a-Si₀.₅La₀.₃₉P₀.₁₁O₁.₈₆
functional: r2SCAN+rVV10
remark: a learned potential made the glass
minimum thermal conductivity κ_min at 300 K from the Cahill model: 0.86 W m⁻¹ K⁻¹
Cahill–Pohl κ_min(T → ∞): 0.95 W m⁻¹ K⁻¹
longitudinal elastic wave speed: 4.79 km/s
shear wave speed: 2.60 km/s

a-Sn₀.₃₉Ga₀.₃₇In₀.₂₄O₁.₆₉
functional: r2SCAN+rVV10
remark: a learned potential made the glass
minimum thermal conductivity κ_min at 300 K from the Cahill model: 0.99 W m⁻¹ K⁻¹
Cahill–Pohl κ_min(T → ∞): 1.1 W m⁻¹ K⁻¹
longitudinal elastic wave speed: 5.35 km/s
shear wave speed: 2.75 km/s

a-Hf₀.₈Ta₀.₁₅Zr₀.₀₅O₂.₀₇₅
functional: r2SCAN+rVV10
remark: a learned potential made the glass
minimum thermal conductivity κ_min at 300 K from the Cahill model: 0.90 W m⁻¹ K⁻¹
Cahill–Pohl κ_min(T → ∞): 1.0 W m⁻¹ K⁻¹
longitudinal elastic wave speed: 4.68 km/s
shear wave speed: 2.42 km/s

a-SiLaZrOxNy (Si:La:Zr = 52:25:23, O:N = 88:12)
functional: r2SCAN+rVV10
remark: a learned potential made the glass
minimum thermal conductivity κ_min at 300 K from the Cahill model: 0.97 W m⁻¹ K⁻¹
Cahill–Pohl κ_min(T → ∞): 1.1 W m⁻¹ K⁻¹
longitudinal elastic wave speed: 5.42 km/s
shear wave speed: 2.93 km/s

a-N₀.₅₅Si₀.₄₅ (2.443 g/cc)
functional: r2SCAN+rVV10
remark: a learned potential made the glass
minimum thermal conductivity κ_min at 300 K from the Cahill model: 1.4 W m⁻¹ K⁻¹
Cahill–Pohl κ_min(T → ∞): 1.9 W m⁻¹ K⁻¹
longitudinal elastic wave speed: 8.97 km/s
shear wave speed: 5.46 km/s

a-As₁₆P₅Se₇₉
functional: r2SCAN+rVV10
remark: a learned potential made the glass; its conductivities tend to be high
minimum thermal conductivity κ_min at 300 K from the Cahill model: 0.24 W m⁻¹ K⁻¹
Cahill–Pohl κ_min(T → ∞): 0.25 W m⁻¹ K⁻¹
longitudinal elastic wave speed: 2.09 km/s
shear wave speed: 1.09 km/s

a-As₁₇Sb₅₀Se₃₃
functional: r2SCAN+rVV10
remark: a learned potential made the glass; its conductivities tend to be high
minimum thermal conductivity κ_min at 300 K from the Cahill model: 0.31 W m⁻¹ K⁻¹
Cahill–Pohl κ_min(T → ∞): 0.31 W m⁻¹ K⁻¹
longitudinal elastic wave speed: 2.54 km/s
shear wave speed: 1.40 km/s

a-AlBaSiOxNy (Al:Ba:Si = 62:20:18, O:N = 66:34)
functional: r2SCAN+rVV10
remark: a learned potential made the glass
minimum thermal conductivity κ_min at 300 K from the Cahill model: 1.1 W m⁻¹ K⁻¹
Cahill–Pohl κ_min(T → ∞): 1.3 W m⁻¹ K⁻¹
longitudinal elastic wave speed: 6.38 km/s
shear wave speed: 3.52 km/s

amorphous Sn60Al40 oxide
functional: r2SCAN+rVV10
remark: a learned potential made the glass
minimum thermal conductivity κ_min at 300 K from the Cahill model: 1.2 W m⁻¹ K⁻¹
Cahill–Pohl κ_min(T → ∞): 1.4 W m⁻¹ K⁻¹
longitudinal elastic wave speed: 6.21 km/s
shear wave speed: 3.35 km/s

a-Ge₉S₈Se₈₃
functional: r2SCAN+rVV10
remark: a learned potential made the glass; its conductivities tend to be high
minimum thermal conductivity κ_min at 300 K from the Cahill model: 0.23 W m⁻¹ K⁻¹
Cahill–Pohl κ_min(T → ∞): 0.23 W m⁻¹ K⁻¹
longitudinal elastic wave speed: 1.97 km/s
shear wave speed: 1.04 km/s

a-Si₀.₈Ti₀.₂O₂
functional: r2SCAN+rVV10
remark: a learned potential made the glass; the cells have voids
minimum thermal conductivity κ_min at 300 K from the Cahill model: 0.99 W m⁻¹ K⁻¹
Cahill–Pohl κ_min(T → ∞): 1.1 W m⁻¹ K⁻¹
longitudinal elastic wave speed: 5.46 km/s
shear wave speed: 3.27 km/s

a-AlHfOxNy (Al:Hf = 70:30, O:N = 68:32)
functional: r2SCAN+rVV10
remark: a learned potential made the glass
minimum thermal conductivity κ_min at 300 K from the Cahill model: 1.2 W m⁻¹ K⁻¹
Cahill–Pohl κ_min(T → ∞): 1.5 W m⁻¹ K⁻¹
longitudinal elastic wave speed: 6.42 km/s
shear wave speed: 3.45 km/s

amorphous In66Al16Ga11Sn7 oxide
functional: r2SCAN+rVV10
remark: a learned potential made the glass
minimum thermal conductivity κ_min at 300 K from the Cahill model: 0.92 W m⁻¹ K⁻¹
Cahill–Pohl κ_min(T → ∞): 1.0 W m⁻¹ K⁻¹
longitudinal elastic wave speed: 4.99 km/s
shear wave speed: 2.57 km/s

amorphous Si60Mg40 oxynitride with 46% N
functional: r2SCAN+rVV10
remark: a learned potential made the glass
minimum thermal conductivity κ_min at 300 K from the Cahill model: 1.4 W m⁻¹ K⁻¹
Cahill–Pohl κ_min(T → ∞): 1.9 W m⁻¹ K⁻¹
longitudinal elastic wave speed: 8.02 km/s
shear wave speed: 4.50 km/s

a-Si₀.₆₈Al₀.₂₁Y₀.₁₁O₁.₈₄
functional: r2SCAN+rVV10
remark: a learned potential made the glass
minimum thermal conductivity κ_min at 300 K from the Cahill model: 1.1 W m⁻¹ K⁻¹
Cahill–Pohl κ_min(T → ∞): 1.2 W m⁻¹ K⁻¹
longitudinal elastic wave speed: 5.97 km/s
shear wave speed: 3.45 km/s

a-Ge₄₃Te₅₇
functional: r2SCAN+rVV10
remark: a learned potential made the glass; its conductivities tend to be high
minimum thermal conductivity κ_min at 300 K from the Cahill model: 0.29 W m⁻¹ K⁻¹
Cahill–Pohl κ_min(T → ∞): 0.29 W m⁻¹ K⁻¹
longitudinal elastic wave speed: 2.49 km/s
shear wave speed: 1.38 km/s

a-B–N–H (47 at.% B, 41 at.% N and 12 at.% H, 2.816 g/cc)
functional: r2SCAN+rVV10
remark: a learned potential made the glass; the glass is under strong stress
minimum thermal conductivity κ_min at 300 K from the Cahill model: 2.0 W m⁻¹ K⁻¹
Cahill–Pohl κ_min(T → ∞): 4.6 W m⁻¹ K⁻¹
longitudinal elastic wave speed: 13.0 km/s
shear wave speed: 7.69 km/s

a-Si₀.₅₄La₀.₄Ti₀.₀₆O₁.₈
functional: r2SCAN+rVV10
remark: a learned potential made the glass
minimum thermal conductivity κ_min at 300 K from the Cahill model: 0.89 W m⁻¹ K⁻¹
Cahill–Pohl κ_min(T → ∞): 0.99 W m⁻¹ K⁻¹
longitudinal elastic wave speed: 5.02 km/s
shear wave speed: 2.64 km/s

a-Ge₂₃Sb₁₈Se₁₁Te₄₈
functional: r2SCAN+rVV10
remark: a learned potential made the glass; its conductivities tend to be high
minimum thermal conductivity κ_min at 300 K from the Cahill model: 0.25 W m⁻¹ K⁻¹
Cahill–Pohl κ_min(T → ∞): 0.25 W m⁻¹ K⁻¹
longitudinal elastic wave speed: 2.26 km/s
shear wave speed: 1.21 km/s

amorphous Al43Si21Hf18Ta18 oxide
functional: r2SCAN+rVV10
remark: a learned potential made the glass
minimum thermal conductivity κ_min at 300 K from the Cahill model: 1.0 W m⁻¹ K⁻¹
Cahill–Pohl κ_min(T → ∞): 1.1 W m⁻¹ K⁻¹
longitudinal elastic wave speed: 5.24 km/s
shear wave speed: 2.90 km/s

a-Zn₀.₆₇Ge₀.₂₅Ga₀.₀₈O₁.₂₉
functional: r2SCAN+rVV10
remark: a learned potential made the glass
minimum thermal conductivity κ_min at 300 K from the Cahill model: 0.89 W m⁻¹ K⁻¹
Cahill–Pohl κ_min(T → ∞): 0.98 W m⁻¹ K⁻¹
longitudinal elastic wave speed: 4.82 km/s
shear wave speed: 2.37 km/s

a-Si₀.₆La₀.₄O₁.₈
functional: r2SCAN+rVV10
remark: a learned potential made the glass
minimum thermal conductivity κ_min at 300 K from the Cahill model: 0.85 W m⁻¹ K⁻¹
Cahill–Pohl κ_min(T → ∞): 0.93 W m⁻¹ K⁻¹
longitudinal elastic wave speed: 4.77 km/s
shear wave speed: 2.50 km/s

a-As₃₃S₁₄Se₅₃
functional: r2SCAN+rVV10
remark: a learned potential made the glass; its conductivities tend to be high
minimum thermal conductivity κ_min at 300 K from the Cahill model: 0.26 W m⁻¹ K⁻¹
Cahill–Pohl κ_min(T → ∞): 0.26 W m⁻¹ K⁻¹
longitudinal elastic wave speed: 2.15 km/s
shear wave speed: 1.11 km/s

amorphous Sb21S79
functional: r2SCAN+rVV10
remark: a learned potential made the glass; its conductivities tend to be high
minimum thermal conductivity κ_min at 300 K from the Cahill model: 0.32 W m⁻¹ K⁻¹
Cahill–Pohl κ_min(T → ∞): 0.32 W m⁻¹ K⁻¹
longitudinal elastic wave speed: 2.52 km/s
shear wave speed: 1.36 km/s